Calculated properties

formula; symmetry; system; functional; net moment [μB/atom]
GdCrTeO₆; No. 163; -; r2SCAN+U; 0.00
Ba2MnB2O6; C2/m; spins alternating (110) planes; r²SCAN; 0.00